We ran DFT (r2SCAN) on Pd4Al3Si (R3, No. 146) and found that its Fermi-level DOS projected onto Pd 4d orbitals (per eV per Pd atom) is 0.13, its Fermi-level DOS projected onto Al 3p orbitals (per eV per Al atom) is 0.19 and its Fermi-level DOS projected onto Si 3p orbitals (per eV per Si atom) is 0.19.
When Ni5Ge (Cmme, No. 67) is calculated with DFT (r2SCAN), the worst-axis resistivity scaling figure of merit ρ0 × λ is 24.3 ×10⁻¹⁶ Ω m².